DFT results

At the HSE06 + spin-orbit coupling level, hole carriers in orthorhombic ordered Ba0.75Sr0.25S (Cmmm, No. 65) shows a Seebeck coefficient at 600 K (doping 1e+18 per cm³) of 718 μV/K, a Seebeck coefficient at 600 K (doping 1e+19 per cm³) of 521 μV/K, a Seebeck coefficient at 600 K (doping 1e+20 per cm³) of 328 μV/K and a Seebeck coefficient at 600 K (doping 1e+21 per cm³) of 163 μV/K.

According to HSE06 + spin-orbit coupling, electrons in C12H18BaN8O10 (C2) (remark: The electrons are so heavy that they may hop rather than move in bands, which the calculation assumes) has a Seebeck coefficient at 600 K (doping 1e+18 per cm³) of -760 μV/K, a Seebeck coefficient at 600 K (doping 1e+19 per cm³) of -561 μV/K, a Seebeck coefficient at 600 K (doping 1e+20 per cm³) of -362 μV/K and a Seebeck coefficient at 600 K (doping 1e+21 per cm³) of -161 μV/K.

At the HSE06 + spin-orbit coupling level, electrons as charge carriers in rhombohedral ordered In0.5Al0.5Sb (R3m, No. 160) shows a Seebeck coefficient at 600 K (doping 1e+18 per cm³) of -470 μV/K, a Seebeck coefficient at 600 K (doping 1e+19 per cm³) of -294 μV/K, a Seebeck coefficient at 600 K (doping 1e+20 per cm³) of -151 μV/K and a Seebeck coefficient at 600 K (doping 1e+21 per cm³) of -65 μV/K.

According to r²SCAN + spin-orbit coupling, electrons as charge carriers in orthorhombic AlNa3P2 (Ibam, No. 72) has a Seebeck coefficient at 600 K (doping 1e+18 per cm³) of -579 μV/K, a Seebeck coefficient at 600 K (doping 1e+19 per cm³) of -382 μV/K, a Seebeck coefficient at 600 K (doping 1e+20 per cm³) of -200 μV/K and a Seebeck coefficient at 600 K (doping 1e+21 per cm³) of -71 μV/K.

According to r²SCAN + spin-orbit coupling, electrons in SbN2F5 (Immm) has a Seebeck coefficient at 600 K (doping 1e+18 per cm³) of -636 μV/K, a Seebeck coefficient at 600 K (doping 1e+19 per cm³) of -438 μV/K, a Seebeck coefficient at 600 K (doping 1e+20 per cm³) of -246 μV/K and a Seebeck coefficient at 600 K (doping 1e+21 per cm³) of -94 μV/K.

According to r²SCAN + spin-orbit coupling, hole carriers in rhombohedral BaO8Se2Zn (R-3, No. 148) (remark: The holes are so heavy that they may hop rather than move in bands, which the calculation assumes) has a Seebeck coefficient at 600 K (doping 1e+18 per cm³) of 856 μV/K, a Seebeck coefficient at 600 K (doping 1e+19 per cm³) of 658 μV/K, a Seebeck coefficient at 600 K (doping 1e+20 per cm³) of 460 μV/K and a Seebeck coefficient at 600 K (doping 1e+21 per cm³) of 261 μV/K.

According to r²SCAN + spin-orbit coupling, electrons as charge carriers in paradamite (AsHO5Zn2) has a Seebeck coefficient at 600 K (doping 1e+18 per cm³) of -453 μV/K, a Seebeck coefficient at 600 K (doping 1e+19 per cm³) of -259 μV/K and a Seebeck coefficient at 600 K (doping 1e+20 per cm³) of -97 μV/K.

According to r²SCAN + spin-orbit coupling, electrons in Ba2SrUO6 (P21/c) (remark: The electrons are so heavy that they may hop rather than move in bands, which the calculation assumes) has a Seebeck coefficient at 600 K (doping 1e+18 per cm³) of -805 μV/K, a Seebeck coefficient at 600 K (doping 1e+19 per cm³) of -606 μV/K, a Seebeck coefficient at 600 K (doping 1e+20 per cm³) of -407 μV/K and a Seebeck coefficient at 600 K (doping 1e+21 per cm³) of -202 μV/K.

According to HSE06 + spin-orbit coupling, hole carriers in tetragonal AgIn2PSe2 (I-4m2, No. 119) has a Seebeck coefficient at 600 K (doping 1e+18 per cm³) of 621 μV/K, a Seebeck coefficient at 600 K (doping 1e+19 per cm³) of 425 μV/K, a Seebeck coefficient at 600 K (doping 1e+20 per cm³) of 243 μV/K and a Seebeck coefficient at 600 K (doping 1e+21 per cm³) of 109 μV/K.

According to r²SCAN + spin-orbit coupling, electrons as charge carriers in tetragonal Bi3O2S3 (I4/mmm, No. 139) (remark: The undoped crystal's own electrons and holes change the coefficient by 10 μV/K or more up to 10¹⁹ per cm³ at 300 K, up to 10¹⁹ at 600 K and up to 10²⁰ at 900 K, and the second set's often at heavier doping and lower temperature too. Those values hang on the gap, and on giving electrons and holes the same relaxation time. r2SCAN usually makes a gap too narrow. HSE06 gives these bands a gap of 0.36 eV) has a Seebeck coefficient at 600 K (doping 1e+18 per cm³) of -105 μV/K, a Seebeck coefficient at 600 K (doping 1e+19 per cm³) of -115 μV/K and a Seebeck coefficient at 600 K (doping 1e+20 per cm³) of -105 μV/K.

According to HSE06 + spin-orbit coupling, hole carriers in triclinic AlGaMgSeTe3 (P1, No. 1) has a Seebeck coefficient at 600 K (doping 1e+18 per cm³) of 630 μV/K, a Seebeck coefficient at 600 K (doping 1e+19 per cm³) of 434 μV/K, a Seebeck coefficient at 600 K (doping 1e+20 per cm³) of 253 μV/K and a Seebeck coefficient at 600 K (doping 1e+21 per cm³) of 112 μV/K.

According to r²SCAN + spin-orbit coupling, holes in In4GeS4 (Pa-3) has a Seebeck coefficient at 600 K (doping 1e+18 per cm³) of 656 μV/K, a Seebeck coefficient at 600 K (doping 1e+19 per cm³) of 458 μV/K, a Seebeck coefficient at 600 K (doping 1e+20 per cm³) of 263 μV/K and a Seebeck coefficient at 600 K (doping 1e+21 per cm³) of 86 μV/K.

At the r²SCAN + spin-orbit coupling level, electrons in MgZr2O5 (Cmcm) shows a Seebeck coefficient at 600 K (doping 1e+18 per cm³) of -682 μV/K, a Seebeck coefficient at 600 K (doping 1e+19 per cm³) of -484 μV/K, a Seebeck coefficient at 600 K (doping 1e+20 per cm³) of -288 μV/K and a Seebeck coefficient at 600 K (doping 1e+21 per cm³) of -115 μV/K.

According to r²SCAN + spin-orbit coupling, electrons as charge carriers in tetragonal AlKTe2 (I4/mcm, No. 140) has a Seebeck coefficient at 600 K (doping 1e+18 per cm³) of -459 μV/K, a Seebeck coefficient at 600 K (doping 1e+19 per cm³) of -267 μV/K, a Seebeck coefficient at 600 K (doping 1e+20 per cm³) of -119 μV/K and a Seebeck coefficient at 600 K (doping 1e+21 per cm³) of -66 μV/K.

At the HSE06 + spin-orbit coupling level, hole carriers in monoclinic B10Ba2H2Na2O19 (C2, No. 5) (remark: The holes are so heavy that they may hop rather than move in bands, which the calculation assumes) shows a Seebeck coefficient at 600 K (doping 1e+18 per cm³) of 752 μV/K, a Seebeck coefficient at 600 K (doping 1e+19 per cm³) of 553 μV/K, a Seebeck coefficient at 600 K (doping 1e+20 per cm³) of 354 μV/K and a Seebeck coefficient at 600 K (doping 1e+21 per cm³) of 144 μV/K.

According to r²SCAN + spin-orbit coupling, electrons as charge carriers in hexagonal CFKO3Sr (P-6m2, No. 187) has a Seebeck coefficient at 600 K (doping 1e+18 per cm³) of -521 μV/K, a Seebeck coefficient at 600 K (doping 1e+19 per cm³) of -325 μV/K and a Seebeck coefficient at 600 K (doping 1e+20 per cm³) of -145 μV/K.